Calculated properties

- CrMn3O6 (P1): r²SCAN+U Neel temperature 174 K, magnetic ordering temperature in the mean-field approximation 273 K, Curie-Weiss temperature θ_CW 118 K, bandwidth of spin-wave excitations 72 meV
- ThSiSe (I4/mmm), electrons in the conduction band: HSE06 with spin–orbit coupling maximum PF/τ at 600 K 92 ×10¹⁰ W/(m K² s)
- ZnInVF6 (C2): r²SCAN+U m_e* (5° from [101]) 10 m_e
- Ru2Mg3 (P4_132): r2SCAN imaginary dielectric function ε_2 (interband only) at 0.5 eV 52, imaginary dielectric function ε_2 (interband only) at 0.75 eV 39, imaginary dielectric function ε_2 (interband only) at 1 eV 34, imaginary dielectric function ε_2 (interband only) at 1.25 eV 31, imaginary dielectric function ε_2 (interband only) at 1.5 eV 29, imaginary dielectric function ε_2 (interband only) at 2 eV 28
- TeSe (P1), Se-site vacancy (V(Se)), Wyckoff position 1a at (0.5, 0.23, 0.68), chemical potentials most favourable to the defect: r²SCAN+rVV10 with HSE06 band edges (remark: further charges may be stable) ΔH_f (E_F = E_VBM + E_g/2) 1.02 eV
- NaCeP2Se6 (P21/c): r²SCAN+rVV10 energy offset ΔE to the next same-spin valence band 0.00 eV, energy distance to the opposite-spin VBM 0.69 eV
- OsSc6Te2 (P-62m), Os-189 Moessbauer spectrometry: r2SCAN isomer shift δ at the Os site referred to the iridium-189 source -2.26 mm/s
- Bi2I4O13 (P212121): AM05 calculated energy band gap 3.09 eV
- YScNi2Al4 (Amm2): r2SCAN ρλ product along the least favorable axis 29.5 ×10⁻¹⁶ Ω m²
- PtTiNb2S8 (P3m1): rev-vdW-DF2 density of electronic states g(E) within roughly 0.4 eV on either side of the Fermi level 0.383 states/eV per atom
- Ag5Cr (Cmmm), ferromagnetic alignment: PBEsol density of electronic states g(E) within roughly 0.4 eV on either side of the Fermi level 0.384 states/eV per atom, spin polarization ratio near the Fermi energy 2.71 %, largest local magnetic moment (spin contribution) 3.709 μB
- Cd2Ba5Sb4O2 (C2/m): HSE06 with spin–orbit coupling S (undoped, third-best conducting axis, 300 K) -487 μV K⁻¹, S (undoped, third-best conducting axis, 600 K) 234 μV K⁻¹, S (undoped, third-best conducting axis, 900 K) 188 μV K⁻¹
- VBiSr2O6 (Cmc2_1), for T = 300 K: r2SCAN median phonon MFP for thermal transport 14 nm, median v_g of heat-carrying phonons 2.1 km/s, median τ of heat-carrying phonons 6.9 ps
- Ti4SiN3 (P6_3/mmc): r2SCAN unscreened Drude plasma energy 4.32 eV, lowest principal unscreened plasma frequency 4.26 eV, energy of the lowest plasmon mode 14.20 eV, quasi-static Q_LSPR (−ε_1/ε_2) at 633 nm 0.47, total solar absorptance of an opaque surface 35 %, visible light transmittance of a 10 nm film 23 %
- Y2CoSi (Amm2): r2SCAN Y 4d orbital occupancy per atom 2.1, mean energy of the filled yttrium 4d states measured from the Fermi level -1.73 eV, Co 3d orbital occupancy per atom 7.8, mean energy of the filled cobalt 3d states measured from the Fermi level -1.97 eV, Si 3p orbital occupancy per atom 3.3, mean energy of the filled silicon 3p states measured from the Fermi level -2.26 eV
- C12H8Cl5NO (P-1): r²SCAN+rVV10 magnitude of the N quadrupole coupling constant 3.61 MHz, highest ν_NQR(N) 2.82 MHz